LAK run on TaTiN (space group P3̄m1, no. 164) finished: V/N = 13 Å³/atom
DFT (r2SCAN) run on CaHfO₃ (calcium hafnate) (space group R3̄c, no. 167) finished: calculated density = 6.85 g/cm3